{"compound": "ZrTi3As2P2", "space_group": "P3m1", "method": "DFT (r2SCAN)", "energy above the convex hull [meV per atom]": 12, "E_coh [eV per atom]": 5.32, "density of states at the Fermi energy [per eV per atom]": 0.36, "γ_bare [mJ/(mol K²)]": 6.72, "ρ [g/cm3]": 5.44}
{"compound": "MgSi₂B₁₂", "space_group": "#62", "method": "DFT (r2SCAN)", "CV at 50 K [J/(mol K)]": 6, "CV at 100 K [J/(mol K)]": 32, "CV at 200 K [J/(mol K)]": 114, "CV at 298 K [J/(mol K)]": 190, "CV at 600 K [J/(mol K)]": 306, "CV at 1000 K [J/(mol K)]": 346}
{"compound": "InRu₄Sc₅", "space_group": "#123", "method": "DFT (r2SCAN)", "energy above the convex hull [meV per atom]": 2, "E_coh [eV per atom]": 5.38, "density of states at the Fermi energy [per eV per atom]": 0.53, "γ_bare [mJ/(mol K²)]": 12.5, "ρ [g/cm3]": 7.05}
{"compound": "Ni3Co4Al", "space_group": "P4/mmm", "method": "PBEsol+DMFT", "γel [mJ/(mol K²)]": 114.48}
{"compound": "ZrTh₂B₆C₃", "space_group": "#191", "method": "DFT (r2SCAN)", "energy above the convex hull [meV per atom]": 0.0, "E_coh [eV per atom]": 7.14, "density of states at the Fermi energy [per eV per atom]": 0.26, "γ_bare [mJ/(mol K²)]": 7.4, "ρ [g/cm3]": 7.96, "heat of formation with spin-orbit effects included [eV per atom]": -0.667}
{"compound": "Ti₅CN₄", "space_group": "#166", "method": "DFT (r2SCAN)", "energy above the convex hull [meV per atom]": 11, "E_coh [eV per atom]": 6.78, "density of states at the Fermi energy [per eV per atom]": 0.39, "γ_bare [mJ/(mol K²)]": 9.2, "ρ [g/cm3]": 5.31}
{"compound": "Co2B", "space_group": "I4/mcm", "method": "PBEsol+DMFT", "γel [mJ/(mol K²)]": 31.89, "measured": "Sommerfeld coefficient 13.401 mJ/(mol K²)"}
{"compound": "Ag₃MgBa", "space_group": "#194", "method": "DFT (r2SCAN)", "energy above the convex hull [meV per atom]": 103, "E_coh [eV per atom]": 2.63, "density of states at the Fermi energy [per eV per atom]": 0.44, "γ_bare [mJ/(mol K²)]": 5.20, "ρ [g/cm3]": 6.25}
{"compound": "V2IrC", "space_group": "P63/mmc", "method": "r2SCAN+DMFT at 600 K with a fixed double counting", "magnetic-ion contribution to the states at the poorer edge of the DMFT gap (0 if there is no gap or a wide band sets it) [%]": 0.00, "electronic heat capacity coefficient by DMFT [mJ/(mol K²)]": 6.68}
{"compound": "SnY₂LaN", "space_group": "#123", "method": "DFT (r2SCAN)", "energy above the convex hull [meV per atom]": 107, "E_coh [eV per atom]": 5.18, "density of states at the Fermi energy [per eV per atom]": 0.65, "γ_bare [mJ/(mol K²)]": 7.65, "ρ [g/cm3]": 6.29, "heat of formation with spin-orbit effects included [eV per atom]": -1.140}
{"compound": "Co₄AgNb", "space_group": "#216", "method": "PBEsol+DMFT", "γel [mJ/(mol K²)]": 45.498}
{"compound": "Au₂RhBa₄", "space_group": "#12", "method": "DFT (r2SCAN)", "energy above the convex hull [meV per atom]": 58, "E_coh [eV per atom]": 3.41, "density of states at the Fermi energy [per eV per atom]": 0.73, "γ_bare [mJ/(mol K²)]": 11.97, "ρ [g/cm3]": 6.35, "heat of formation with spin-orbit effects included [eV per atom]": -0.477}
{"compound": "Zn₂Ni₂Mn", "space_group": "#12", "method": "DFT (r2SCAN)", "energy above the convex hull [meV per atom]": 48, "E_coh [eV per atom]": 3.30, "density of states at the Fermi energy [per eV per atom]": 0.40, "γ_bare [mJ/(mol K²)]": 4.75, "ρ [g/cm3]": 8.29}
{"compound": "AlYSr₂O₅", "space_group": "#14", "method": "PET-MAD, harmonic, on a structure that the potential relaxed and DFT didn't", "upper edge divided by lower edge of the lowest-frequency gap in the phonon spectrum computed with a machine-learning force field (1 without a gap)": 1.11, "vibrational zero-point energy calculated with a machine learning force field [meV per atom]": 59.5, "vibrational entropy at 298 K from a machine-learning potential [J/(mol K)]": 203.4}
{"compound": "ZnPd₂Y₄", "space_group": "#166", "method": "DFT (r2SCAN)", "energy above the convex hull [meV per atom]": 73, "E_coh [eV per atom]": 4.31, "density of states at the Fermi energy [per eV per atom]": 0.61, "γ_bare [mJ/(mol K²)]": 10.08, "ρ [g/cm3]": 6.19}
{"compound": "SnCoMg₂", "space_group": "#194", "method": "PBEsol+DMFT", "γel [mJ/(mol K²)]": 7.412}
{"compound": "NiFe₂W", "space_group": "#123", "system": "(001)-plane biaxial strain: +0.8%", "method": "PBEsol+DMFT", "γel [mJ/(mol K²)]": 15.596}
{"compound": "Ta2NbW5", "space_group": "Fmmm", "method": "PBEsol+DMFT", "γel [mJ/(mol K²)]": 7.792}
{"compound": "ordered BaSe₀.₂₅S₀.₇₅", "space_group": "#65", "method": "r2SCAN+rVV10", "phonon entropy Sph(50 K) [J/(mol K)]": 11.6, "phonon entropy Sph(100 K) [J/(mol K)]": 32.6, "phonon entropy Sph(200 K) [J/(mol K)]": 62.4, "phonon entropy Sph(298 K) [J/(mol K)]": 81.2, "phonon entropy Sph(600 K) [J/(mol K)]": 115.4, "phonon entropy Sph(1000 K) [J/(mol K)]": 140.8}
{"compound": "GaCu₃Sr", "space_group": "#74", "method": "DFT (r2SCAN)", "energy above the convex hull [meV per atom]": 68, "E_coh [eV per atom]": 3.42, "density of states at the Fermi energy [per eV per atom]": 0.42, "γ_bare [mJ/(mol K²)]": 4.95, "ρ [g/cm3]": 6.11}
{"compound": "Ni₂YSr₃O₈", "space_group": "#38", "method": "r2SCAN+U", "energy above the convex hull [meV per atom]": 31, "density of states at the Fermi energy [per eV per atom]": 0.07, "γ_bare [mJ/(mol K²)]": 2.2, "ρ [g/cm3]": 5.71}
{"compound": "Sr₂SiO₄", "space_group": "#70", "method": "DFT (r2SCAN)", "CV at 50 K [J/(mol K)]": 25.2, "CV at 100 K [J/(mol K)]": 63.0, "CV at 200 K [J/(mol K)]": 106.4, "CV at 298 K [J/(mol K)]": 130.2, "CV at 600 K [J/(mol K)]": 158.9, "CV at 1000 K [J/(mol K)]": 168.7, "measured": "Sr2SiO4 (phase not stated): heat capacity 32.09 cal/(mol K) (298 K)"}
{"compound": "PdCoIr₂Si₂", "space_group": "#156", "method": "PBEsol+DMFT", "γel [mJ/(mol K²)]": 26.100}
{"compound": "TiAg2Al", "space_group": "P4/mmm", "system": "(110) surface, 8.4 Å film", "method": "PBEsol+DMFT", "γel [mJ/(mol K²)]": 25.084}